DFT results

We ran an optimally tuned hybrid (PBE-based, with a spin-orbit correction) on Cd₂SnSiP₄ (I4̄) and found that its calculated excess of the least direct gap over the band gap, by the optimally tuned hybrid is 0.00 eV.
When Tl₅GaS₄ (Pmmn) is calculated with an optimally tuned hybrid (PBE-based, with a spin-orbit correction), the calculated excess of the least direct gap over the band gap, by the optimally tuned hybrid is 0.19 eV.
When CaCO3 (P212121) is calculated with an optimally tuned hybrid (PBE-based), the calculated excess of the least direct gap over the band gap, by the optimally tuned hybrid is 0.25 eV, the tuned share of exact exchange at short range is 34.2 % and the spread of the Wannier function that it's tuned on is 1.01 Å².